Calculated properties

| Compound | Symmetry | Theory | Result |
|---|---|---|---|
| monoclinic LaZnInSe3 | P21/m | r²SCAN+rVV10 | mean Bader basin volume (La) 21.9 Å³; mean Bader basin volume (Zn) 13.9 Å³; mean Bader basin volume (In) 30.4 Å³; mean Bader basin volume (Se) 32.0 Å³ |
| tetragonal ZrNiIn5 | P4/mmm | DFT-r2SCAN | mean Bader basin volume (Zr) 17.4 Å³; mean Bader basin volume (Ni) 15.2 Å³; mean Bader basin volume (In) 23.0 Å³ |
| monoclinic CaCo(AsO4)F | C2/c | r²SCAN+U | mean Bader basin volume (Ca) 12.1 Å³; mean Bader basin volume (Co) 9.0 Å³; mean Bader basin volume (As) 7.7 Å³; mean Bader basin volume (O) 14.6 Å³; mean Bader basin volume (F) 11.9 Å³ |
| orthorhombic Y4AuGe8 | Pmm2 | DFT-r2SCAN | mean Bader basin volume (Y) 15.8 Å³; mean Bader basin volume (Au) 24.0 Å³; mean Bader basin volume (Ge) 23.4 Å³ |
| Sr2Pd3Bi2 | C2/m | r²SCAN+rVV10 | mean Bader basin volume (Sr) 19.4 Å³; mean Bader basin volume (Pd) 23.8 Å³; mean Bader basin volume (Bi) 30.5 Å³ |
| orthorhombic LaCu2GeN | Cmcm | DFT-r2SCAN | mean Bader basin volume (La) 19.4 Å³; mean Bader basin volume (Cu) 13.2 Å³; mean Bader basin volume (Ge) 18.8 Å³; mean Bader basin volume (N) 13.1 Å³ |